{"compound": "Sc6SiP2Se3", "space_group": "C2/m", "method": "r²SCAN", "Sc 3d PDOS at E_F (states/eV/Sc atom)": 0.56, "Si 3p PDOS at E_F (states/eV/Si atom)": 0.10, "P 3p PDOS at E_F (states/eV/P atom)": 0.052, "Se 4p PDOS at E_F (states/eV/Se atom)": 0.064}
{"compound": "La4Rh7Sb6", "space_group": "Im-3m", "method": "r²SCAN", "main component V_zz of the EFG tensor at La [×10²¹ V/m²]": 17.7, "electric field gradient asymmetry η at the lanthanum nucleus": 0.00, "size of the La NMR quadrupolar coupling C_Q [MHz]": 88.4, "maximum lanthanum nuclear quadrupole resonance (NQR) frequency [MHz]": 18.9, "main component V_zz of the EFG tensor at Sb [×10²¹ V/m²]": 12.6, "electric field gradient asymmetry η at the antimony nucleus": 0.00}
{"compound": "AgBiSCl2", "space_group": "Cmcm", "system": "missing S atom (v(S))", "method": "r2SCAN with HSE06 band edges", "remark": "further charges may be stable", "number of unpaired electrons in the +2 charge state": 0.00, "number of unpaired electrons in the +1 charge state": 1}
{"compound": "Mg6RuO8", "space_group": "Fm-3m", "method": "r²SCAN", "E_form [eV per atom]": -2.58}
{"compound": "PbHfxSn1−xO3 (x = 0.5)/LaGaxIn1−xO3 (x = 0.5) interface on a (001) LaGa0.5In0.5O3 substrate", "method": "a dielectric-dependent hybrid + SOC", "remark": "this method failed a lab check: barrier for electrons", "electron barrier from PbHf0.5Sn0.5O3 into LaGa0.5In0.5O3 [eV]": 1.48}
{"compound": "Ca4Cu2Al3", "space_group": "C2/m", "method": "r²SCAN", "unscreened intraband plasma energy [eV]": 3.45, "smallest principal Drude plasma energy ħω_p [eV]": 2.87, "lowest-energy plasmon [eV]": 11.38, "LSPR quality factor −ε′/ε″ (λ = 633 nm)": 0.71, "α_s (opaque sample) [%]": 36, "visible transmittance T_vis at a film thickness of 10 nm [%]": 36}
{"compound": "SrTiTeO6", "space_group": "P-31c", "method": "r²SCAN", "m_e* in the ab plane [mₑ]": 0.85, "m_e* along c [mₑ]": 27}
{"compound": "Ca2RuH6", "space_group": "Fm-3m", "method": "r²SCAN", "ε(0)": 10.9}
{"compound": "KMo2SbO8", "space_group": "P-1", "method": "r²SCAN", "mean atoms-in-molecules (AIM) charge on K [e]": 0.90, "mean atoms-in-molecules (AIM) charge on Mo [e]": 2.76, "mean atoms-in-molecules (AIM) charge on Sb [e]": 2.08, "mean atoms-in-molecules (AIM) charge on O [e]": -1.06}
{"compound": "MnGaTeO6", "space_group": "C2/c", "method": "r2SCAN + SOC", "magnetic anisotropy constant K [MJ/m³]": 0.27, "MCA energy [meV per magnetic atom]": 0.16, "anisotropy field B_a [T]": 1.4, "magnetic hardness parameter": 1.20, "BH_max limit [kJ/m³]": 47, "spin magnetization [T]": 0.49}
{"compound": "TiTa2", "space_group": "P4_2/mnm", "method": "r²SCAN", "density of states at the Fermi level [per eV per atom]": 1.06}
{"compound": "Rb2Zr(IO3)6", "space_group": "R-3", "method": "HSE", "theoretical band gap E_g [eV]": 4.72}